Formula  Space group  Functional  Result
BaMo4Sb12  Im-3, #204  r²SCAN  cell volume 925.1 Å³; number of atoms in the cell 34
CaGa4O7  C2/c, #15  r²SCAN  cell volume (Z = 4) 649.4 Å³
Mg8PtIn5  I-4m2, #119  r²SCAN  cell volume 627.5 Å³; number of atoms in the cell 28; volume per atom 22.41 Å³
AgInSn  F-43m, #216  PET-MAD-S 1.6 (machine-learned potential)  cell volume (Z = 4) 295.9 Å³